Pb3BrCl5 (C2/m, #12)
functional: r2SCAN+rVV10
energy above hull: 88 meV/atom
cohesive energy: 3.24 eV/atom
density: 4.83 g/cm³
formation energy with spin-orbit coupling: -1.210 eV/atom

La3Cu3As4 (I-43d, #220)
functional: r2SCAN
formation energy: -1.03 eV/atom

BaCa(CO3)2 (barium calcium carbonate) (P2_1/m, #11), Li_{Ca} center
functional: r2SCAN with HSE06 band edges
remark: further charges may be stable
transition level above valence band (0/-1): 1.63 eV
transition level below conduction band (0/-1): 5.10 eV

CrP4O11 (P2_1/c, #14)
functional: r2SCAN+U shifted to the HSE06 gap
refractive index at 589 nm (along b): 1.56
refractive index at 589 nm (at 17° from c): 1.59
refractive index at 589 nm (at 33° from a): 1.60

CrIr2Al8 (Immm, #71)
functional: r2SCAN
volume: 14.7 Å³/atom

alpha-alumina (R-3c, #167), La_{Al}-V_{Al}
functional: HSE06
remark: La_Al–v_Al(0) can rearrange into a lower defect; the host may rearrange around La_Al–v_Al(0); La_Al–v_Al can rearrange into a lower defect; v_Al can rearrange into a lower defect
binding energy (positive if they attract) (between neutral defects): 2.54 eV

a-Si-La-Ca-O-N (cation ratio Si:La:Ca = 63:20:17, N/(N+O) = 0.55)
functional: r2SCAN
remark: a learned potential made the glass
static dielectric constant: 12.897

CsLuS2 (R-3m)
functional: r2SCAN+rVV10
hole mass (in the ab plane): 0.61 m_e
hole mass (along c): 5.0 m_e

zeta phase FeZn13, V_{Zn}^0 center, Wyckoff 8j, x = 0.08, y = 0.29, z = 0.81, zinc-rich growth
functional: r2SCAN
formation energy: 0.46 eV

SrPbGe2O6 (Fm-3m, #225), -1.5% [111] uniaxial strain
functional: vdW-DF3-opt2
energy relative to the unstrained cell: 2.861 meV/atom
uniaxial stress, positive in tension: -5.233 GPa

Cu2GaAlO4 (P-3m1, #164), V_{Al} center, optimal growth conditions for forming the defect
functional: r2SCAN with HSE06 band edges
formation energy with Fermi level at valence band top (charge -3): 7.14 eV

CaZn2AlSi (Imm2, #44)
functional: r2SCAN
plasma frequency: 4.84 eV
rms Fermi velocity: 8.97 ×10⁵ m/s
resistivity times mean free path: 20.1 ×10⁻¹⁶ Ω m²
lowest plasma frequency: 2.92 eV
highest plasma frequency: 5.64 eV
resistivity times mean free path along best axis: 15.1 ×10⁻¹⁶ Ω m²

Pnma SrNbO3(100) on F-43m CdTe(110)
functional: r2SCAN+rVV10 with HSE06 band edges
remark: this method failed a lab check: a barrier's change between two metals on one substrate
electron barrier: 0.432 eV
hole barrier: 0.859 eV

AgGaTeSe (Cc, #9), N_{Te} center, optimal growth conditions for forming the defect
functional: r2SCAN+rVV10 with HSE06 band edges
formation energy with Fermi level at valence band top (charge 0): 3.13 eV
formation energy with Fermi level at valence band top (charge -1): 3.16 eV

MnFe4Ga (P-1, #2)
functional: r2SCAN
ratio of the second-greatest to the greatest of the three principal plasma energies: 0.94
share of sunlight that a flat surface absorbs: 38 %
transmittance of daylight through a film 10 nm thick: 27.3 %
plasmonic quality −ε1/ε2 at 555 nm: 0.17
reflectance at 555 nm: 53 %
contrast of the reflectance between polarisations at 555 nm: 2 points

K2LiNp2S6 (C2/m, #12)
functional: HSE06
theoretical band gap: 0.97 eV

Ca2NiSi (R3m, #160)
functional: r2SCAN+rVV10
absorption of a small sphere in water (400 to 700 nm): 44 μm²/μm³
absorption of a small sphere in water (700 to 1350 nm): 7.3 μm²/μm³

Nb4InB2As (P-6m2, #187)
functional: r2SCAN
unscreened plasma energy of free electrons: 2.10 eV
lowest plasmon: 19.49 eV
sunlight absorbed by an opaque piece: 48 %
daylight through a 10 nm film: 23 %
width of hyperbolic range: 0.00 eV
mean interband ε2 from 800 to 2500 nm: 35

TeSeO6 (R-3), -1.2% uniaxial strain along [0001]
functional: PBEsol
remark: doubtful
mean electronic relative permittivity: 6.337
long-wavelength refractive index (mean over directions): 2.517

F-43m BAs(110) on Ia-3 Sc2O3(110)
functional: r2SCAN+rVV10 with HSE06 band edges
valence offset (film less substrate): 4.29 eV
conduction offset (film less substrate): 0.359 eV

LiGeBO4 (I-4), F on O's site
functional: r2SCAN with HSE06 band edges
remark: further charges may be stable
emission width at 300 K (hole capture at charge -1): 0.83 eV

RbNaMgP2O7 (Pna2_1, #33)
functional: r2SCAN
electron mass (along c): 0.52 m_e
electron mass (along b): 0.55 m_e
electron mass (along a): 0.56 m_e

Ru3Al2Si3 (P-1, #2), Si_{Al} center, 2i, frac. coords. 0.42 0.67 0.06, growth conditions minimizing the defect's E_form
functional: r2SCAN with HSE06 band edges
remark: further charges may be stable
formation energy with Fermi level at valence band top (charge +1): 0.07 eV
formation energy with Fermi level at valence band top (charge 0): 0.67 eV

BaY2Se4 (Pnma)
functional: r2SCAN
lattice thermal conductivity in its best direction at 300 K by the Boltzmann equation in r2SCAN: 3.68 W/(m K)

TbBi2O4Br (P4/mmm, #123), (001) slab, terminated by a half-occupied layer of Br, with Bi beneath, from the bulk band edges
functional: HSE06
remark: 4f levels left out
surface electron affinity: 5.12 eV

BaMg3Al (P21/m)
functional: r2SCAN
reflectance (450 nm): 68 %
reflectance (550 nm): 65 %
reflectance (633 nm): 65 %
reflectance (650 nm): 64 %

ZnGa2SiS6 (P-4, #81)
functional: r2SCAN+rVV10
density: 3.39 g/cm³
energy above competing phases: 11 meV/atom
cohesive energy: 3.94 eV/atom

LaPt (Cmcm)
functional: PBEsol + spin-orbit coupling
phonon-limited resistivity at 300 K: 19.0 μΩ cm

C24H28B2N16O2Sr (P-1, #2)
functional: r2SCAN+rVV10
field gradient Vzz (Sr): 6.27 ×10²¹ V/m²
field gradient's asymmetry (Sr): 0.87
quadrupole coupling size (Sr): 46.2 MHz
highest NQR line (Sr): 7.21 MHz
field gradient Vzz (B): -0.059 ×10²¹ V/m²
field gradient's asymmetry (B): 0.58

Mg2Pd2Au (C2/m, #12)
functional: r2SCAN
mean Bader basin volume (Mg): 5.7 Å³
mean Bader basin volume (Pd): 22.5 Å³
mean Bader basin volume (Au): 24.8 Å³

Gd4AsSe3 (R-3m, #166)
functional: r2SCAN
volume: 24.9 Å³/atom

Ba2CuN2 (I4/mmm)
functional: r2SCAN
quadrupole coupling size (Cu): 65.6 MHz
highest NQR line (Cu): 32.8 MHz
field gradient Vzz (N): -1.39 ×10²¹ V/m²
field gradient's asymmetry (N): 0.00
quadrupole coupling size (N): 0.689 MHz
highest NQR line (N): 0.517 MHz